{"compound": "YMgPd2", "space_group": "Fm-3m", "method": "r²SCAN", "magnetic moment [μB/formula unit]": 0.00}
{"compound": "PtRhCu2", "space_group": "I-4m2", "method": "LDA", "total spin moment [μB/formula unit]": 0.00}
{"compound": "cubic SrFeO3", "method": "r²SCAN", "magnetic moment [μB/formula unit]": 3.91}
{"compound": "FeAl3Si2", "space_group": "Pbcn", "method": "r²SCAN", "net magnetic moment per formula unit [μB]": 0.00}
{"compound": "BaZrN2", "space_group": "P4/nmm", "method": "r²SCAN", "net moment per formula unit [μB]": 0.00}
{"compound": "BaSr5As3", "space_group": "Fmmm", "method": "r²SCAN", "total spin moment [μB per formula unit]": 0.00}
{"compound": "AlB2-type MgB2", "space_group": "P6/mmm", "method": "r²SCAN", "total spin moment [μB/formula unit]": 0.00}
{"compound": "LiCaH3", "space_group": "P63/mmc", "method": "r2SCAN+rVV10", "magnetic moment per formula unit [μB]": 0.00}
{"compound": "KPt3Al2", "space_group": "P6/mmm", "method": "r²SCAN", "total magnetic moment per formula unit [μB]": 0.00}
{"compound": "Eu2Cu2RuP4", "space_group": "Ibam", "method": "PBE+U", "net magnetic moment per formula unit [μB]": 0.00}
{"compound": "SbVNbO6", "space_group": "P-1", "method": "r²SCAN", "remark": "another spin order may be lower", "net magnetic moment per formula unit [μB]": 1.00}
{"compound": "AlTiNS2", "space_group": "P-3m1", "method": "r2SCAN+rVV10", "total magnetic moment [μB per formula unit]": 0.00}
{"compound": "Na2AgAuSe2", "space_group": "C2/m", "method": "r²SCAN", "magnetic moment per formula unit [μB]": 0.00}
{"compound": "Mn3Cu4Si", "space_group": "C2", "method": "r²SCAN", "net magnetic moment [μB/formula unit]": 0.00}
{"compound": "MnFeO3", "space_group": "R3", "method": "r2SCAN+U", "total magnetic moment [μB per formula unit]": 1.0}
{"compound": "Ca4FeMnNiC5", "space_group": "Cm", "method": "PBEsol", "remark": "another spin order may be lower", "magnetic moment [μB/formula unit]": 2.98}